Calculated properties

Crystal  Symmetry  Functional  Inversion energy by HSE06 (negative if inverted) [eV]  Band gap by HSE06 with spin-orbit coupling [eV]  Topological band gap by HSE06 [eV]
I₂SiY₂  R-3m  HSE06 with spin-orbit coupling  0.87  0.34  0.00
NaCl-type cadmium selenide  -  HSE06 with spin-orbit coupling  1.74  0.27  0.00